Compound & Space group & Case & Method & Result \\
\hline
TiIr7 & Fm-3m & - & SevenNet-l3i5 (machine-learned potential) & polycrystalline longitudinal sound velocity 5.071 km/s; isotropic aggregate VS 2.525 km/s; θD^el 346.6 K \\
rhombohedral Bi2Te3 (0001) with a monoclinic Bi2In4S9 (001) overlayer & - & - & r2SCAN+rVV10 & work of separation per unit area 0.25 J/m2; closest atomic contact across the interface 3.52 Å; interface dipole barrier 0.29 eV \\
Ba2IrRhNb2F2 & P-4m2 & - & vdW-DF-cx & average DOS within approximately ±0.2 eV of the Fermi level 0.940 states/eV per atom \\
LiV4O10 & P1 & - & HSE06 & maximum magnitude of the atomic-sphere moment μ(V) 0.68 μB \\
TiNbWAl9 & Cm & V_{Al} (q = 0) (next to 8 Al, 3 Ti and 1 W), 36 atoms per supercell & LDA & average DOS within approximately ±0.4 eV of the Fermi level 0.337 states/eV per atom \\
AcAlOsO6 & P312 & - & r2SCAN & calculated band-gap energy 0.37 eV \\
Co2NiIrAl4 & Pmm2 & - & PBEsol & ρ_calc 8.236 g/cm^3; mean nearest-neighbour (NN) spacing 2.459 Å; a 2.893 Å; unit cell dimension b 4.082 Å; lattice parameter c 8.138 Å; average distance from the Ir site to its 14 nearest neighbors 2.690 Å \\
Sr2MgPd3Ga4 & P-4m2 & - & r2SCAN & partial DOS of Sr 4d states at EF per eV and Sr atom 0.60; partial DOS of Pd 4d states at EF per eV and Pd atom 0.26; partial DOS of Ga 4s states at EF per eV and Ga atom 0.059; partial DOS of Ga 4p states at EF per eV and Ga atom 0.77 \\